DFT results

TM run on HfIn2 [P4/mmm] finished: unit-cell volume = 68.15 Å³, number of atoms in the cell = 3, volume per atom = 22.72 Å³
r²SCAN run on YZrCo2Al [Imm2] finished: unit-cell volume (10 atoms) = 173.7 Å³, volume per atom = 17.37 Å³
r²SCANh run on RbZn7Sc15HfO32 [Cm] finished: unit-cell volume = 1370 Å³, number of atoms in the cell = 112
MACE-MPA-0 (machine-learned potential) run on TaNb3Au [Cm] finished: unit-cell volume (Z = 2) = 180.4 Å³